DFT results

Formula, Space group, Method, Result
ordered HfSe₀.₄S₂.₆, No. 11, HSE06+D3, conventional cell volume 792.0 Å³; number of atoms in the cell 40
Sn₂Ba₃, No. 96, DFT-PBEsol, conventional cell volume 766.1 Å³; number of formula units Z 4
C4H6K2MoO11, P21, r2SCAN+U+rVV10, conventional cell volume 553.9 Å³; number of formula units Z 2
NiPdGe₂, No. 31, DFT-r2SCAN, conventional cell volume (8 atoms) 118.5 Å³
VK₃O₄, No. 44, HISS, conventional cell volume (Z = 2) 314.0 Å³
TiMnLiF₆, No. 150, PBE+U, conventional cell volume (Z = 3) 324.5 Å³
GaAgFr₂F₆, No. 225, r2SCAN+D3(BJ)-ATM, conventional cell volume (40 atoms) 698.1 Å³; volume per atom 17.45 Å³
NiLuC₂, No. 38, PBE0, conventional cell volume 91.76 Å³; number of formula units Z 2
1T-TaSe₂, -, BEEF-vdW, conventional cell volume (3 atoms) 71.84 Å³; volume per atom 23.95 Å³
AgInO, No. 93, DFT-PBE, conventional cell volume (Z = 4) 256.0 Å³
Cd2SiGeO6, R-3, PET-OMat-S (machine-learned potential), conventional cell volume (hexagonal axes) 304.8 Å³; number of atoms in the cell 30; volume per atom 10.16 Å³
SnRhMg₂, No. 194, DFT-r2SCAN, conventional cell volume 153.4 Å³; number of formula units Z 2; volume per atom 19.18 Å³